Computed values

[PBEsol] Ca2LaLu (space group P4mm): direction-averaged ρλ = 26.52 10⁻¹⁶ Ω m², ρλ figure of merit for basal-plane transport = 27.39 10⁻¹⁶ Ω m², c-axis resistivity–mean free path product = 24.92 10⁻¹⁶ Ω m², Poisson's ratio (Hill) = 0.258, longitudinal acoustic velocity (polycrystalline average) = 3.095 km s⁻¹, transverse sound velocity vt of the polycrystalline aggregate = 1.769 km s⁻¹